Simulation summary

We ran r²SCAN on HfNb2C3 [P-3m1] and found that its unit cell volume (Z = 1) is 69.78 Å³.

We ran GFN1-xTB (tight binding) on Mo2SSe3 [P3m1] (remark: doubtful: it relaxed to a cell whose proportions differ from the given one's by over 8%) and found that its unit cell volume (6 atoms) is 117.8 Å³.